[r2SCAN with spin–orbit coupling] cubic Ni21Pt2B6 in Fm-3m: mL(Pt) with spins along the a direction = 0.036 Bohr magnetons